DFT results

[r²SCAN] Ca2Cu2Ga3 in #12: unscreened Drude plasma energy = 4.64 eV, minimum Drude plasma frequency over polarization directions = 3.93 eV, lowest bulk plasmon energy = 12.83 eV, plasmonic FOM (−Re ε/Im ε) at 633 nm = 0.30, total solar absorptance of an opaque surface = 38 %, T_lum (film thickness 10 nm) = 24 %
[HSE06] fluorite TiO2 in Fm-3m (remark: without LO-TO splitting): top zone-centre optical mode = 608 1/cm [experiment: TiO2 (rutile, P42/mnm): highest zone-centre phonon 826 cm⁻¹ (single crystal, B2g mode)]
[HSE06] LaRu2Si2B in #123 (remark: without LO-TO splitting): top zone-centre optical mode = 561 1/cm
[MS-PBEl] TaRhSn in #216: ΔH_f = -0.5 eV/atom
[r²SCAN] HfSnO4 in #119, temperature: 300 K: cutoff frequency for 50% of the phonon heat transport in 100 nm grains = 102 1/cm, cutoff frequency for 90% of the phonon heat transport in 100 nm grains = 272 1/cm
[r²SCAN] Mg4B6O12S in I-43m, at 600 K: cutoff frequency for 50% of the phonon heat transport in 100 nm grains = 123 1/cm, cutoff frequency for 90% of the phonon heat transport in 100 nm grains = 583 1/cm
[PBEsol] NaSrAs in #216: wavenumber of the lowest-lying optical phonon at the Brillouin zone centre (negative if imaginary) = 148.2 1/cm, mean clamped-ion dielectric constant = 6.547, orientationally averaged refractive index in the long-wavelength limit = 2.559, Δn (n_e − n_o) = 0.000
[r²SCAN] TiTaNi6 in #187: ε′(633 nm) = 15, imaginary relative permittivity (2nk) at 633 nm = 41
[LDA] Mn6SiC2F6 in #162: total magnetic moment per atom = 1.4 Bohr magnetons per atom
[r2SCAN+rVV10 with HSE06 band edges] C11H16Cl3N5Pd in #2, S on the Cl site, lattice site 2i, frac. coords [0.05, 0.89, 0.79]: acceptor ionization energy (0/-) = 2.22 eV, (0/-) defect level below the bottom of the conduction band = 1.64 eV
[r²SCAN] LaC6N9 in Cmcm: bulk modulus B = 29 GPa
[r²SCAN] InTa3S6 in P63/mcm (remark: metallic, and in good metals electrons carry most of the heat): bulk-to-shear modulus ratio = 1.34, longitudinal sound velocity v_L = 3.43 km/s, transverse sound velocity = 2.10 km/s, v_m = 2.31 km/s, Debye temperature (Θ_D) = 242 K, minimum phonon thermal conductivity = 0.52 W/(m·K)
[r2SCAN+rVV10 with HSE06 band edges] hexagonal BaAgSb(10-10) deposited on orthorhombic Ca2Si(100): valence band lineup (BaAgSb measured from Ca2Si) = -0.177 eV, conduction band lineup (BaAgSb measured from Ca2Si) = -0.499 eV
[r²SCAN] Y2RhPdGa4 in #38: L* = 77, CIE a* = 1, CIELAB b* = 6, CIELAB chroma C* = 6
[r²SCAN] SrMgAu2Al2 in P-3m1: wavelength of the dip in reflectivity = 510 nm, reflectivity at the bottom of the spectral dip = 46 %
[PBEsol] Sn6Si3Ge in #160, -1% uniaxial strain parallel to [11-20]: wavenumber of the lowest-lying optical phonon at the Brillouin zone centre (negative if imaginary) = 29.02 1/cm
[r2SCAN+rVV10] Cu2CdSnTe3S in #8: normalized first moment of the occupied S 3p projected density of states about the VBM = -4.23 eV
[r2SCAN+rVV10] CuGa2AsSe2 in #119: V/N = 22 Å³ per atom
[r²SCAN] BaRu3Sn6 in Cmcm: unscreened plasma frequency = 2.38 eV, √⟨v_F²⟩ = 3.72 ×10⁵ m/s, ρ·λ = 36.6 ×10⁻¹⁶ Ω m², minimum unscreened plasma frequency = 0.75 eV, max. plasma freq. = 3.35 eV, electrical resistivity times electron mean free path (ρ·λ) for transport along the best axis = 18.8 ×10⁻¹⁶ Ω m²
[r²SCAN] BeScAlO4 in Pnma: V/N = 10 Å³ per atom
[r2SCAN+rVV10] Mg4Te3Se in #121: calculated smallest valence-to-conduction band separation at the same k-point = 2.84 eV
[r²SCAN] BaCu3GaS4 in #154: energy spacing of the two uppermost valence bands = 0.00 eV
[HSE06 + spin-orbit coupling] Ag2SiTe2Se in #36: S (undoped, τ ∝ 1/DOS, 600 K) = -865 uV/K, S (undoped, τ ∝ 1/DOS, 900 K) = -574 uV/K
[PBEsol] RePt2 in #141: calculated bandgap = 0.0 eV
[r²SCAN] VNi4Ge in #12: ΔH_f = -0.2 eV/atom
[r²SCAN] MgMnPt2 in I4/mmm: ε′(633 nm) = -5.7, imaginary relative permittivity (2nk) at 633 nm = 24
[r2SCAN+rVV10] amorphous 41.1Al2O3–45SiO2–14B2O3 (mol%) (remark: a learned potential made the glass; this method failed its lab check; its conductivities tend to be low): Allen–Feldman thermal conductivity κ_AF at T = 600 K = 1.19 W/(m·K)
[r²SCAN] Zr5GeSb3 in P63/mcm, (0001) surface, ending in Zr2Ge over Zr3Sb3 and, on the other side, ending in Zr3Sb3 over Zr2Ge: surface energy averaged over both terminations = 1.45 J m-2, mean tensile surface stress averaged over in-plane directions = 1.6 N/m
[r²SCAN] Rh2PtZn4 in #139: DOS at the Fermi level (SOC included) = 0.17 per eV per atom, cohesive energy with SOC = 3.56 eV/atom
[r2SCAN+rVV10] β-YSF(0001) covered by hexagonal WB2(0001) (remark: this method failed a lab check: work of separation): interface separation energy = 1.11 J m-2
[HSE06] Co3Si2 in R-3m: calculated bandgap = 0.0 eV
[r²SCAN] Ru3RhSb9Te3 in #146: V/N = 25 Å³ per atom